At the r2SCAN level, Ge4 Pt4 Sr3 [Immm] shows a states at the Fermi level per eV per atom of its element (Sr 4d) of 0.28, a states at the Fermi level per eV per atom of its element (Pt 5d) of 0.29, a states at the Fermi level per eV per atom of its element (Ge 4s) of 0.031 and a states at the Fermi level per eV per atom of its element (Ge 4p) of 0.44.

At the r2SCAN level, B3 Ca5 N6 [Im$\bar{3}$m] shows a states at the Fermi level per eV per atom of its element (Ca 3d) of 0.58, a states at the Fermi level per eV per atom of its element (B 2p) of 0.26 and a states at the Fermi level per eV per atom of its element (N 2p) of 0.091.

According to r2SCAN, B6 Ni3 Yb2 [Cmmm] has a states at the Fermi level per eV per atom of its element (Yb 5d) of 0.20, a states at the Fermi level per eV per atom of its element (Yb 4f) of 3.44, a states at the Fermi level per eV per atom of its element (Ni 3d) of 0.43 and a states at the Fermi level per eV per atom of its element (B 2p) of 0.16.

At the r2SCAN level, In3 Zn1 Zr2 [Cmmm] shows a states at the Fermi level per eV per atom of its element (Zr 4d) of 0.84, a states at the Fermi level per eV per atom of its element (Zn 3d) of 0.008, a states at the Fermi level per eV per atom of its element (In 5s) of 0.023 and a states at the Fermi level per eV per atom of its element (In 5p) of 0.17.